Simulation summary

Ni2SiO4 olivine (100) by PET-MAD, on structures that it relaxed and DFT didn't (remark: on (100), next to Ni) => barrier to splitting gaseous CH4 by a learned potential, which relaxed the structures 0.653 eV, barrier to splitting adsorbed CH4 by a learned potential, which relaxed the structures 0.92 eV, transition-state energy for splitting CH4 by a learned potential, which relaxed the structures 0.65 eV, energy of CH4's fragments side by side by a learned potential, which relaxed the structures 0.56 eV